According to DFT (PBEsol), FePt4Ni4 [I4/mmm] (-1.6% uniaxial strain along [100]) has a net magnetization of 0.8 μB per atom. At the DFT (r2SCAN) level, Y8RuGa2 [C2/m] shows a net magnetization of 0.1 μB per atom. At the r2SCAN+rVV10 level, the (100) face of Nb2MnSi2 [P4/mbm] (12.6 Å slab) (remark: not the ground state) shows a net magnetization of 0.6 μB per atom. According to DFT (r2SCAN), Zr5FeZn2 [Pbam] has a net magnetization of 0.0 μB per atom. At the r2SCAN+rVV10 level, Tl3Sc2VSe6 [C2/m] shows a net magnetization of 0.2 μB per atom. According to DFT (r2SCAN), BaPb2 [P-3m1] has a net magnetization of 0.0 μB per atom. At the hybrid DFT (HSE06) level, TaNb2MoCo8 [P3m1] shows a net magnetization of 1.6 μB per atom. At the DFT (r2SCAN) level, Y3MnAu5 [R-3] (remark: the magnetic order is undecided) shows a net magnetization of 0.0 μB per atom.